- cubic Tc7U4Si6 [Im-3m]: DFT-r2SCAN largest atomic moment 0.95 μB, magnetisation 0.12 T, size of the spin polarisation at Fermi level 20 %, lead of parallel spins over the best other order 37 meV per magnetic atom
- monoclinic Cd2P2Se6 [C2/m]: r2SCAN+rVV10 shifted to the HSE06 gap refractive index at 589 nm (perpendicular to the ab plane) 2.59, refractive index at 589 nm (along b) 3.03, refractive index at 589 nm (along a) 3.03
- tetragonal Ga4YSr [I-4m2]: DFT-r2SCAN states at the Fermi level per eV per atom of its element (Sr 4d) 0.50, states at the Fermi level per eV per atom of its element (Y 4d) 1.00, states at the Fermi level per eV per atom of its element (Ga 4s) 0.016, states at the Fermi level per eV per atom of its element (Ga 4p) 0.35
- monoclinic Sc2S2O6ClF [Pm]: DFT-r2SCAN density 2.623 g/cm³, mean distance to the nearest neighbour 1.713 Å, lattice constant a 4.894 Å, lattice constant b 6.528 Å, lattice constant c 6.065 Å, β of the conventional cell 95.77 °
- rhombohedral CuSr2O2F [R-3m]: DFT-r2SCAN field gradient Vzz (Sr) 13.7 ×10²¹ V/m², field gradient's asymmetry (Sr) 0.00, quadrupole coupling size (Sr) 101 MHz, highest NQR line (Sr) 16.9 MHz, field gradient Vzz (Cu) -9.77 ×10²¹ V/m², field gradient's asymmetry (Cu) 0.00
- orthorhombic K3GdGe3O10H2 [Pnma]: DFT-HSE06 calculated band gap 5.51 eV
- inverse spinel In2MgO4 [P4122], electrons in the conduction band: r2SCAN with spin–orbit coupling highest power factor over relaxation time (600 K) 5.6 ×10¹⁰ W/(m K² s), highest power factor over relaxation time (900 K) 10 ×10¹⁰ W/(m K² s)
- monoclinic CrScY2S6 [P21/c], (111)-oriented surface, outermost layer S, subsurface 3 S, from the bulk band edges: DFT-r2SCAN surface electron affinity 4.83 eV